Computed values

Rb2TlUTe4 (P2/m) was studied in r2SCAN+rVV10, where its calculated VBM–CBM gap equals 0.0 eV.
Within HSE06, Sr2Mg2SiSn (P21/m) is found to have a calculated VBM–CBM gap of 0.0 eV.
RbK2MnH6 (Fm-3m) was studied in HSE06, where its calculated VBM–CBM gap equals 2.4 eV.
Within TASK, zinc(II) selenide (ZnSe) (P3m1) (+3% biaxial strain in the (0001) plane, other dimensions held) is found to have a calculated VBM–CBM gap of 2.6 eV. In experiments on unstrained ZnSe (F-43m), the band gap is 2.58 eV (298 K, direct).